{"formula": "SnSe(111) [Cmcm] covered by cubic CoSi2(111)", "xc": "r²SCAN+rVV10", "minimum distance across the interface d_min [angstrom]": 2.34, "interfacial dipole shift [eV]": 0.73}
{"formula": "α-quartz silicon(IV) oxide", "case": "C-for-O substitution complexed with a Li interstitial defect", "xc": "HSE", "remark": "the host may rearrange around C_O–Li_i(+3); C_O–Li_i(+3) may not be converged", "binding energy E_b (C_O (q = +2) + Li_i (q = +1) -> (C_O–Li_i) (q = +3), positive if bound) [eV]": -1.68}
{"formula": "tetragonal Cd5S2Se3", "sg": "No. 139", "case": "uniaxially strained by -3.6% along [001]", "xc": "optB88-vdW", "computed energy gap [eV]": 0.00}
{"formula": "orthorhombic Hf4Ni3Pt", "sg": "No. 25", "xc": "r²SCAN", "reflectivity (450 nm) [%]": 50, "reflectivity (550 nm) [%]": 52, "reflectivity (633 nm) [%]": 54, "reflectivity (650 nm) [%]": 54}
{"formula": "tetragonal LaRhGa5", "sg": "No. 123", "xc": "r²SCAN", "bulk modulus [GPa]": 86}
{"formula": "monoclinic Mn5Pd6Sn", "sg": "No. 10", "xc": "r²SCAN", "cell volume per atom [Å3/atom]": 15.3}
{"formula": "rhombohedral ZnSnO3(11-20) covered by tetragonal NbAs(001)", "xc": "r²SCAN+rVV10", "minimum distance across the interface d_min [angstrom]": 2.02}
{"formula": "monoclinic NaTlCrO4", "sg": "No. 11", "xc": "r²SCAN", "electric field gradient V_zz at Cr [×10²¹ V/m²]": 0.60, "asymmetry parameter of the electric field gradient at Cr": 0.28, "absolute value of the nuclear quadrupole coupling constant of chromium [MHz]": 2.19, "max. NQR freq. (Cr) [MHz]": 1.11}
{"formula": "rhombohedral Pb3HgZnS5", "sg": "No. 160", "xc": "GGA-PBEsol", "harmonic average of the effective mass of holes over crystal directions [m₀]": 0.367}
{"formula": "tetragonal Ti2TaNbCo12", "sg": "No. 123", "case": "uniaxially strained by -0.8% along [100]", "xc": "r²SCAN", "cell volume per atom [Å3/atom]": 11.4}
{"formula": "orthorhombic LaCoZn2", "sg": "No. 63", "xc": "r²SCAN", "G [GPa]": 34.4, "modulus of elasticity in tension [GPa]": 89.4, "lateral contraction ratio ν": 0.30, "mass density [g/cm3]": 7.35, "K [GPa]": 72.9, "Ranganathan–Ostoja-Starzewski anisotropy index": 1.9}
{"formula": "La2Ti2Si2O11", "sg": "C2/m", "xc": "HSE", "computed minimum vertical gap between the valence and conduction bands [eV]": 3.38}
{"formula": "orthorhombic ZrNb", "sg": "No. 25", "xc": "BEEF-vdW", "DOS near E_F (about ±0.2 eV) [states/eV per atom]": 1.739}
{"formula": "Th(C2O4)2·2H2O", "sg": "C2/c", "xc": "r²SCAN+rVV10", "average partial charge on thorium by Bader partitioning [e]": 2.97, "average partial charge on hydrogen by Bader partitioning [e]": 0.64, "average partial charge on carbon by Bader partitioning [e]": 1.75, "average partial charge on oxygen by Bader partitioning [e]": -1.26}
{"formula": "tetragonal TaNi6Sn", "sg": "No. 123", "xc": "HSE", "frequency of the lowest Γ-point optical mode (negative values denote imaginary frequencies) [cm⁻¹]": 114.2}
{"formula": "GaSe(0001) [P63/mmc]/tetragonal AlInP2(112) [zincblende (110)] heterointerface", "xc": "r²SCAN+rVV10 with HSE06 band edges", "valence band offset E_v(film) − E_v(substrate) [eV]": 0.30, "conduction band offset E_c(film) − E_c(substrate) [eV]": -0.09}
{"formula": "AcGeSbO6", "sg": "P-31c", "xc": "r²SCAN shifted to the HSE06 gap", "n(E ⊥ c) at 589 nm": 1.88, "refractive index for 589 nm light polarised parallel to the c-axis": 1.86}
{"formula": "monoclinic PrTa3O9", "sg": "No. 11", "xc": "HSE", "ion-clamped dielectric constant": 4.51, "real part of the refractive index": 2.12, "birefringence Δn": 0.122, "below-bandgap Fresnel reflectance": 0.129, "electronic polarizability [Å³ per formula unit]": 21.8}
{"formula": "amorphous Ga23Ge8Te48Se21", "xc": "r²SCAN with HSE06's shift", "remark": "a learned potential made the glass", "index of refraction at 1550 nm": 3.736}
{"formula": "monoclinic C2H6ClCuN7", "sg": "No. 14", "case": "neutral H-site vacancy, Wyckoff 4e, x = 0.4, y = 0.7, z = 0.93, hydrogen-rich growth conditions", "xc": "r²SCAN+rVV10", "ΔE_f [eV]": 1.58}
{"formula": "tetragonal dysprosium orthoniobate", "xc": "r²SCAN", "electric field gradient V_zz at Nb [×10²¹ V/m²]": 8.33, "asymmetry parameter of the electric field gradient at Nb": 0.00, "absolute value of the nuclear quadrupole coupling constant of niobium [MHz]": 64.4, "max. NQR freq. (Nb) [MHz]": 10.7, "electric field gradient V_zz at O [×10²¹ V/m²]": 1.54, "asymmetry parameter of the electric field gradient at O": 0.15}
{"formula": "tetragonal NaMgSb", "sg": "No. 129", "case": "(001) face", "xc": "r²SCAN", "surface energy per unit area [J m⁻²]": 0.25}
{"formula": "tetragonal Ag2InAl", "sg": "No. 123", "xc": "r²SCAN", "Im ε_inter at ħω = 3 eV": 11, "Im ε_inter at ħω = 5 eV": 2.4}
{"formula": "orthorhombic CsGd2Ag3Te5", "sg": "No. 63", "xc": "r²SCAN+rVV10", "band gap pressure coefficient [meV/GPa]": -58.4, "computed band-gap deformation potential dE_g/d ln V [eV]": 2.20, "computed hydrostatic deformation potential of the lowest direct gap (dE/d ln V) [eV]": 2.20, "volume dependence of the magnetic moment, ∂ln m/∂ln V": 0.00, "K [GPa]": 37.7}